Simulation summary

At the r2SCAN level, Ca2 Pd4 Sn3 [Cmce] shows an energy above the convex hull of 12 meV atom⁻¹, an E$_{coh}$ per atom of 4.11 eV/atom, a total density of states (TDOS) at E$_{F}$ of 0.39 per eV per atom, a γ$_{band}$ of 8.28 mJ/(mol K²), a crystal density of 7.67 g/cm3 and a formation energy E$_{f}$ calculated with spin–orbit coupling (SOC) of -0.732 eV/atom.

According to r2SCAN, La3NbPd12 [P4/mmm] has an energy above the convex hull of 19 meV atom⁻¹, an E$_{coh}$ per atom of 4.92 eV/atom, a total density of states (TDOS) at E$_{F}$ of 0.16 per eV per atom, a γ$_{band}$ of 6.1 mJ/(mol K²) and a crystal density of 10.48 g/cm3.

According to r2SCAN, Al1 Mg1 Ni1 [Pnma] has an energy above the convex hull of 135 meV atom⁻¹, an E$_{coh}$ per atom of 3.63 eV/atom, a total density of states (TDOS) at E$_{F}$ of 0.42 per eV per atom, a γ$_{band}$ of 2.94 mJ/(mol K²) and a crystal density of 4.05 g/cm3.

According to r2SCAN, Ag6 Al1 Mg2 [P4$_{2}$/mnm] has an energy above the convex hull of 2 meV atom⁻¹, an E$_{coh}$ per atom of 2.82 eV/atom, a total density of states (TDOS) at E$_{F}$ of 0.22 per eV per atom, a γ$_{band}$ of 4.68 mJ/(mol K²) and a crystal density of 7.79 g/cm3.

According to r2SCAN, Ge6 Ta5 V5 [Amm2] has an energy above the convex hull of 11 meV atom⁻¹, an E$_{coh}$ per atom of 5.83 eV/atom, a total density of states (TDOS) at E$_{F}$ of 0.49 per eV per atom, a γ$_{band}$ of 18.4 mJ/(mol K²), a crystal density of 10.96 g/cm3 and a formation energy E$_{f}$ calculated with spin–orbit coupling (SOC) of -0.436 eV/atom.

At the r2SCAN level, Ag2 Al1 La5 [I4/mcm] shows an energy above the convex hull of 36 meV atom⁻¹, an E$_{coh}$ per atom of 3.85 eV/atom, a total density of states (TDOS) at E$_{F}$ of 1.04 per eV per atom, a γ$_{band}$ of 19.60 mJ/(mol K²) and a crystal density of 6.40 g/cm3.

At the r2SCAN level, As3 Mn1 [Pnma] shows an energy above the convex hull of 66 meV atom⁻¹, an E$_{coh}$ per atom of 3.12 eV/atom, a total density of states (TDOS) at E$_{F}$ of 0.39 per eV per atom, a γ$_{band}$ of 3.72 mJ/(mol K²) and a crystal density of 5.64 g/cm3.

According to r2SCAN, Sc2 Te1 [Immm] has an energy above the convex hull of 54 meV atom⁻¹, an E$_{coh}$ per atom of 4.31 eV/atom, a total density of states (TDOS) at E$_{F}$ of 0.56 per eV per atom, a γ$_{band}$ of 3.99 mJ/(mol K²), a crystal density of 4.98 g/cm3 and a formation energy E$_{f}$ calculated with spin–orbit coupling (SOC) of -0.864 eV/atom.

At the r2SCAN level, Ag1 Al2 Sr1 Zn1 [Imm2] shows an energy above the convex hull of 60 meV atom⁻¹, an E$_{coh}$ per atom of 2.92 eV/atom, a total density of states (TDOS) at E$_{F}$ of 0.45 per eV per atom, a γ$_{band}$ of 5.35 mJ/(mol K²) and a crystal density of 4.85 g/cm3.

According to r2SCAN, Mn1 Nb1 V1 [Imma] has an energy above the convex hull of 48 meV atom⁻¹, an E$_{coh}$ per atom of 4.88 eV/atom, a total density of states (TDOS) at E$_{F}$ of 0.60 per eV per atom, a γ$_{band}$ of 4.23 mJ/(mol K²) and a crystal density of 7.59 g/cm3.

At the r2SCAN level, Ru3 Si7 Y1 [R-3c] shows an energy above the convex hull of 107 meV atom⁻¹, an E$_{coh}$ per atom of 5.60 eV/atom, a total density of states (TDOS) at E$_{F}$ of 0.47 per eV per atom, a γ$_{band}$ of 12.1 mJ/(mol K²) and a crystal density of 5.90 g/cm3.

At the r2SCAN level, Au8 Cr1 [I4/mmm] shows an energy above the convex hull of 8 meV atom⁻¹, an E$_{coh}$ per atom of 3.47 eV/atom, a total density of states (TDOS) at E$_{F}$ of 0.29 per eV per atom, a γ$_{band}$ of 6.21 mJ/(mol K²), a crystal density of 17.33 g/cm3 and a formation energy E$_{f}$ calculated with spin–orbit coupling (SOC) of -0.041 eV/atom.

At the r2SCAN level, Mg5 Rb2 Tl3 [I4/mmm] shows an energy above the convex hull of 0.0 meV atom⁻¹, an E$_{coh}$ per atom of 1.73 eV/atom, a total density of states (TDOS) at E$_{F}$ of 0.51 per eV per atom, a γ$_{band}$ of 12.0 mJ/(mol K²), a crystal density of 4.86 g/cm3 and a formation energy E$_{f}$ calculated with spin–orbit coupling (SOC) of -0.134 eV/atom.

According to r2SCAN, Hf6CoZn5 [Immm] has an energy above the convex hull of 23 meV atom⁻¹, an E$_{coh}$ per atom of 4.44 eV/atom, a total density of states (TDOS) at E$_{F}$ of 0.47 per eV per atom, a γ$_{band}$ of 13.4 mJ/(mol K²), a crystal density of 11.58 g/cm3 and a formation energy E$_{f}$ calculated with spin–orbit coupling (SOC) of -0.252 eV/atom.

At the r2SCAN level, O6 Pa1 Ra2 Sr1 [C2/m] shows an energy above the convex hull of 8 meV atom⁻¹, an E$_{coh}$ per atom of 5.95 eV/atom, a total density of states (TDOS) at E$_{F}$ of 0.37 per eV per atom, a γ$_{band}$ of 8.8 mJ/(mol K²), a crystal density of 7.80 g/cm3 and a formation energy E$_{f}$ calculated with spin–orbit coupling (SOC) of -3.166 eV/atom.

According to r2SCAN, Al3 Cu1 Ir2 Zr3 [P-62m] has an energy above the convex hull of 43 meV atom⁻¹, an E$_{coh}$ per atom of 5.93 eV/atom, a total density of states (TDOS) at E$_{F}$ of 0.34 per eV per atom, a γ$_{band}$ of 7.29 mJ/(mol K²), a crystal density of 8.67 g/cm3 and a formation energy E$_{f}$ calculated with spin–orbit coupling (SOC) of -0.821 eV/atom.

According to r2SCAN, Ba1 Ca1 Sr1 [Fmm2] has an energy above the convex hull of 26 meV atom⁻¹, an E$_{coh}$ per atom of 1.96 eV/atom, a total density of states (TDOS) at E$_{F}$ of 1.20 per eV per atom, a γ$_{band}$ of 8.52 mJ/(mol K²) and a crystal density of 2.64 g/cm3.

According to r2SCAN, Ag1 Au1 F2 [R-3m] has an energy above the convex hull of 99 meV atom⁻¹, an E$_{coh}$ per atom of 2.95 eV/atom, a total density of states (TDOS) at E$_{F}$ of 0.15 per eV per atom, a γ$_{band}$ of 1.44 mJ/(mol K²), a crystal density of 9.27 g/cm3 and a formation energy E$_{f}$ calculated with spin–orbit coupling (SOC) of -0.925 eV/atom.

According to r2SCAN, ScAgSi [Pnma] has an energy above the convex hull of 29 meV atom⁻¹, an E$_{coh}$ per atom of 4.41 eV/atom, a total density of states (TDOS) at E$_{F}$ of 0.12 per eV per atom, a γ$_{band}$ of 0.87 mJ/(mol K²) and a crystal density of 5.66 g/cm3.

At the r2SCAN level, In2 Mn1 Pd5 [Fmmm] shows an energy above the convex hull of 74 meV atom⁻¹, an E$_{coh}$ per atom of 4.05 eV/atom, a total density of states (TDOS) at E$_{F}$ of 0.31 per eV per atom, a γ$_{band}$ of 5.92 mJ/(mol K²) and a crystal density of 10.5 g/cm3.

According to r2SCAN, Ga1 N2 Sc4 Sn1 [P-6m2] has an energy above the convex hull of 72 meV atom⁻¹, an E$_{coh}$ per atom of 5.35 eV/atom, a total density of states (TDOS) at E$_{F}$ of 0.43 per eV per atom, a γ$_{band}$ of 8.16 mJ/(mol K²), a crystal density of 5.04 g/cm3 and a formation energy E$_{f}$ calculated with spin–orbit coupling (SOC) of -1.372 eV/atom.

At the r2SCAN level, Ga1 Hf1 Mn1 [Amm2] shows an energy above the convex hull of 17 meV atom⁻¹, an E$_{coh}$ per atom of 4.53 eV/atom, a total density of states (TDOS) at E$_{F}$ of 0.59 per eV per atom, a γ$_{band}$ of 4.17 mJ/(mol K²), a crystal density of 10.33 g/cm3 and a formation energy E$_{f}$ calculated with spin–orbit coupling (SOC) of -0.392 eV/atom.

According to r2SCAN, La2Rh4AlGe3 [P-4m2] has an energy above the convex hull of 60 meV atom⁻¹, an E$_{coh}$ per atom of 5.45 eV/atom, a total density of states (TDOS) at E$_{F}$ of 0.76 per eV per atom, a γ$_{band}$ of 18.0 mJ/(mol K²) and a crystal density of 8.35 g/cm3.

According to r2SCAN, Ho4Ir7Ge6 [Im-3m] (remark: 4f levels left out) has an energy above the convex hull of 0.0 meV atom⁻¹, a total density of states (TDOS) at E$_{F}$ of 0.30 per eV per atom, a γ$_{band}$ of 11.9 mJ/(mol K²), a crystal density of 14.04 g/cm3 and a formation energy E$_{f}$ calculated with spin–orbit coupling (SOC) of -0.964 eV/atom.